DFT results

r2SCAN predicts that trigonal ZrTi3As2P2 (space group P3m1, No. 156) has a convex hull distance ΔE_hull of 12 meV/atom, a cohesive energy of the solid of 5.32 eV/atom, a DOS at EF of 0.36 per eV per atom, a γ_band of 6.72 mJ/(mol K²) and a ρ_calc of 5.44 g/cm3.
r2SCAN predicts that monoclinic Ba3Ag2In4 (space group C2/m, No. 12) has a convex hull distance ΔE_hull of 41 meV/atom, a cohesive energy of the solid of 2.88 eV/atom, a DOS at EF of 0.68 per eV per atom, a γ_band of 14.40 mJ/(mol K²) and a ρ_calc of 6.30 g/cm3.
r2SCAN gives Nb6GaGe (space group Pm-3) a convex hull distance ΔE_hull of 51 meV/atom, a cohesive energy of the solid of 5.95 eV/atom, a DOS at EF of 1.47 per eV per atom, a γ_band of 27.60 mJ/(mol K²) and a ρ_calc of 8.49 g/cm3.
r2SCAN predicts that tetragonal SrPd2GeSi (space group I4mm, No. 107) has a convex hull distance ΔE_hull of 4 meV/atom, a cohesive energy of the solid of 4.46 eV/atom, a DOS at EF of 0.54 per eV per atom, a γ_band of 6.35 mJ/(mol K²) and a ρ_calc of 6.95 g/cm3.
r2SCAN predicts that tetragonal ZrZn11 (space group I4_1/amd, No. 141) has a convex hull distance ΔE_hull of 45 meV/atom, a cohesive energy of the solid of 1.94 eV/atom, a DOS at EF of 0.23 per eV per atom, a γ_band of 6.6 mJ/(mol K²) and a ρ_calc of 7.64 g/cm3.
r2SCAN gives tetragonal Cu2NbAl (space group P4/mmm, No. 123) a convex hull distance ΔE_hull of 130 meV/atom, a cohesive energy of the solid of 4.60 eV/atom, a DOS at EF of 0.60 per eV per atom, a γ_band of 5.68 mJ/(mol K²) and a ρ_calc of 7.43 g/cm3.
r2SCAN+rVV10 predicts that monoclinic MnNbSe4 (space group C2/m, No. 12) has a convex hull distance ΔE_hull of 56 meV/atom, a cohesive energy of the solid of 4.30 eV/atom, a DOS at EF of 0.32 per eV per atom, a γ_band of 4.56 mJ/(mol K²) and a ρ_calc of 5.77 g/cm3.
r2SCAN predicts that tetragonal Y2ScAg (space group P4mm, No. 99) has a convex hull distance ΔE_hull of 70 meV/atom, a cohesive energy of the solid of 3.88 eV/atom, a DOS at EF of 0.95 per eV per atom, a γ_band of 8.96 mJ/(mol K²) and a ρ_calc of 5.16 g/cm3.
r2SCAN gives cubic HfTi7N8 (space group Fm-3m, No. 225) a convex hull distance ΔE_hull of 19 meV/atom, a cohesive energy of the solid of 6.76 eV/atom, a DOS at EF of 0.43 per eV per atom, a γ_band of 16.2 mJ/(mol K²), a ρ_calc of 6.64 g/cm3 and a spin-orbit-corrected formation energy per atom of -1.920 eV/atom.
r2SCAN predicts that BaScGa (space group P4/nmm) has a convex hull distance ΔE_hull of 14 meV/atom, a cohesive energy of the solid of 3.42 eV/atom, a DOS at EF of 0.16 per eV per atom, a γ_band of 1.11 mJ/(mol K²) and a ρ_calc of 4.52 g/cm3.
r2SCAN predicts that monoclinic Sc6As2S (space group C2/m, No. 12) has a convex hull distance ΔE_hull of 3 meV/atom, a cohesive energy of the solid of 4.86 eV/atom, a DOS at EF of 0.61 per eV per atom, a γ_band of 12.96 mJ/(mol K²) and a ρ_calc of 4.10 g/cm3.
r2SCAN gives monoclinic Ta5W (space group C2/m, No. 12) a convex hull distance ΔE_hull of 11 meV/atom, a cohesive energy of the solid of 7.99 eV/atom, a DOS at EF of 1.03 per eV per atom, a γ_band of 14.58 mJ/(mol K²), a ρ_calc of 17.07 g/cm3 and a spin-orbit-corrected formation energy per atom of -0.033 eV/atom.
r2SCAN gives tetragonal ErCu4Al8 (space group I4/mmm, No. 139) a convex hull distance ΔE_hull of 0.0 meV/atom, a DOS at EF of 0.25 per eV per atom, a γ_band of 7.8 mJ/(mol K²) and a ρ_calc of 5.48 g/cm3.
r2SCAN+rVV10 predicts that monoclinic Mn2TaTe3 (space group P2_1/m, No. 11) has a convex hull distance ΔE_hull of 137 meV/atom, a cohesive energy of the solid of 4.16 eV/atom, a DOS at EF of 0.27 per eV per atom, a γ_band of 3.84 mJ/(mol K²), a ρ_calc of 7.33 g/cm3 and a spin-orbit-corrected formation energy per atom of -0.362 eV/atom.
r2SCAN predicts that tetragonal Nb9Pt4Ge (space group I4/mcm, No. 140) has a convex hull distance ΔE_hull of 18 meV/atom, a cohesive energy of the solid of 6.58 eV/atom, a DOS at EF of 0.79 per eV per atom, a γ_band of 26.0 mJ/(mol K²), a ρ_calc of 11.82 g/cm3 and a spin-orbit-corrected formation energy per atom of -0.546 eV/atom.
r2SCAN gives tetragonal Ta2Nb2Rh (space group I4/mmm, No. 139) a convex hull distance ΔE_hull of 35 meV/atom, a cohesive energy of the solid of 7.09 eV/atom, a DOS at EF of 0.61 per eV per atom, a γ_band of 7.20 mJ/(mol K²), a ρ_calc of 12.64 g/cm3 and a spin-orbit-corrected formation energy per atom of -0.255 eV/atom.
r2SCAN gives monoclinic Ca3La2Pd2 (space group C2/m, No. 12) a convex hull distance ΔE_hull of 43 meV/atom, a cohesive energy of the solid of 3.64 eV/atom, a DOS at EF of 1.00 per eV per atom, a γ_band of 16.52 mJ/(mol K²) and a ρ_calc of 4.61 g/cm3.
r2SCAN gives hexagonal Sc6MgHf2 (space group P-6m2, No. 187) a convex hull distance ΔE_hull of 58 meV/atom, a cohesive energy of the solid of 4.24 eV/atom, a DOS at EF of 0.67 per eV per atom, a γ_band of 14.13 mJ/(mol K²), a ρ_calc of 4.96 g/cm3 and a spin-orbit-corrected formation energy per atom of 0.044 eV/atom.
r2SCAN gives tetragonal AuZn8 (space group I4/mmm, No. 139) a convex hull distance ΔE_hull of 47 meV/atom, a cohesive energy of the solid of 1.72 eV/atom, a DOS at EF of 0.30 per eV per atom, a γ_band of 6.39 mJ/(mol K²), a ρ_calc of 9.15 g/cm3 and a spin-orbit-corrected formation energy per atom of -0.038 eV/atom.
r2SCAN gives hexagonal Sc6IrBi2 (space group P-62m, No. 189) a convex hull distance ΔE_hull of 1 meV/atom, a cohesive energy of the solid of 4.72 eV/atom, a DOS at EF of 0.59 per eV per atom, a γ_band of 12.60 mJ/(mol K²), a ρ_calc of 6.97 g/cm3 and a spin-orbit-corrected formation energy per atom of -0.712 eV/atom.
r2SCAN+rVV10 gives monoclinic Ni2VTeSe2 (space group P2_1/m, No. 11) a convex hull distance ΔE_hull of 64 meV/atom, a cohesive energy of the solid of 4.27 eV/atom, a DOS at EF of 0.47 per eV per atom, a γ_band of 6.66 mJ/(mol K²), a ρ_calc of 6.23 g/cm3 and a spin-orbit-corrected formation energy per atom of -0.495 eV/atom.
r2SCAN predicts that orthorhombic Hf3Ru4Ga (space group Pmmm, No. 47) has a convex hull distance ΔE_hull of 11 meV/atom, a cohesive energy of the solid of 6.65 eV/atom, a DOS at EF of 0.30 per eV per atom, a γ_band of 5.60 mJ/(mol K²), a ρ_calc of 13.09 g/cm3 and a spin-orbit-corrected formation energy per atom of -0.769 eV/atom.
r2SCAN predicts that tetragonal LaMgZr2 (space group P4mm, No. 99) has a convex hull distance ΔE_hull of 109 meV/atom, a cohesive energy of the solid of 4.21 eV/atom, a DOS at EF of 1.11 per eV per atom, a γ_band of 10.44 mJ/(mol K²) and a ρ_calc of 5.45 g/cm3.
r2SCAN+rVV10 gives ScTlPo2 (space group R-3m) a convex hull distance ΔE_hull of 0.0 meV/atom, a cohesive energy of the solid of 3.69 eV/atom, a DOS at EF of 0.016 per eV per atom, a γ_band of 0.16 mJ/(mol K²), a ρ_calc of 8.33 g/cm3 and a spin-orbit-corrected formation energy per atom of -0.707 eV/atom.
r2SCAN predicts that rhombohedral SrIr12B6 (space group R-3m, No. 166) has a convex hull distance ΔE_hull of 45 meV/atom, a cohesive energy of the solid of 6.82 eV/atom, a DOS at EF of 0.68 per eV per atom, a γ_band of 30.2 mJ/(mol K²), a ρ_calc of 16.51 g/cm3 and a spin-orbit-corrected formation energy per atom of -0.257 eV/atom.
r2SCAN+rVV10 gives rhombohedral Sr2IrGa (space group R3m, No. 160) a convex hull distance ΔE_hull of 0.0 meV/atom, a cohesive energy of the solid of 4.10 eV/atom, a DOS at EF of 0.60 per eV per atom, a γ_band of 5.68 mJ/(mol K²), a ρ_calc of 5.60 g/cm3 and a spin-orbit-corrected formation energy per atom of -0.454 eV/atom.
r2SCAN gives orthorhombic Fe3B (space group Cmcm, No. 63) a convex hull distance ΔE_hull of 15 meV/atom, a cohesive energy of the solid of 5.21 eV/atom, a DOS at EF of 0.38 per eV per atom, a γ_band of 3.52 mJ/(mol K²) and a ρ_calc of 7.46 g/cm3. When Fe3B (tetragonal, I-4) is measured, the density is 7.3 g/cm³ (theoretical density).
r2SCAN predicts that Sc7Ir2S2 (space group Imm2) has a convex hull distance ΔE_hull of 34 meV/atom, a cohesive energy of the solid of 5.63 eV/atom, a DOS at EF of 0.51 per eV per atom, a γ_band of 13.2 mJ/(mol K²), a ρ_calc of 5.95 g/cm3 and a spin-orbit-corrected formation energy per atom of -1.231 eV/atom.
r2SCAN predicts that orthorhombic CaNiGe2 (space group Immm, No. 71) has a convex hull distance ΔE_hull of 41 meV/atom, a cohesive energy of the solid of 4.15 eV/atom, a DOS at EF of 0.34 per eV per atom, a γ_band of 3.16 mJ/(mol K²) and a ρ_calc of 5.66 g/cm3.
r2SCAN gives YMgPdPt (space group F-43m) a convex hull distance ΔE_hull of 82 meV/atom, a cohesive energy of the solid of 4.86 eV/atom, a DOS at EF of 0.51 per eV per atom, a γ_band of 4.84 mJ/(mol K²), a ρ_calc of 9.18 g/cm3 and a spin-orbit-corrected formation energy per atom of -0.932 eV/atom.
r2SCAN predicts that Mg3Ga12Al (space group P4/mmm) has a convex hull distance ΔE_hull of 92 meV/atom, a cohesive energy of the solid of 2.67 eV/atom, a DOS at EF of 0.32 per eV per atom, a γ_band of 12.0 mJ/(mol K²) and a ρ_calc of 5.51 g/cm3.
r2SCAN gives tetragonal Ce4PuN5 (space group I4/mmm, No. 139) a convex hull distance ΔE_hull of 16 meV/atom, a cohesive energy of the solid of 5.97 eV/atom, a DOS at EF of 0.83 per eV per atom, a γ_band of 19.7 mJ/(mol K²), a ρ_calc of 9.03 g/cm3 and a spin-orbit-corrected formation energy per atom of -1.670 eV/atom.